First-principles data

r2SCAN predicts that Pt₉Co₂Mn (space group P4/mmm) has a magnetic moment per formula unit of 10.64 μB.

PBEsol gives RuK₂ClBr₅ (space group I4mm) (remark: another spin order may be lower) a net magnetic moment of 2.00 μB/formula unit.